crystal, space group, method, result
barium copper phosphide Ba2Cu6P5, #139, r²SCAN, cell volume V 466.7 Å³; number of atoms in the cell 26; volume per atom 17.95 Å³
Cd4GeSiO8, #82, GGA-PBE, unit cell volume (28 atoms) 411.2 Å³; volume per atom 14.69 Å³
KSbSe2, #2, BEEF-vdW, unit cell volume 564.3 Å³; number of atoms in the cell 16
Er-Sc compound ErSc, #187, GGA-PBEsol, unit cell volume (Z = 1) 52.61 Å³
Rh-Pt-Cu compound RhPt5Cu4, #123, GGA-PBEsol, unit cell volume (10 atoms) 134.6 Å³; volume per atom 13.46 Å³
orthorhombic FeS2, -, PET-OMAD-S+D3(BJ) (machine-learned potential), unit cell volume (6 atoms) 75.94 Å³
CoCuAl2, Fm-3m, EAM (force field), unit-cell volume (16 atoms) 213.4 Å³
2H-ScCuO2, P63/mmc, vdW-DF, conventional cell volume (Z = 2) 108.2 Å³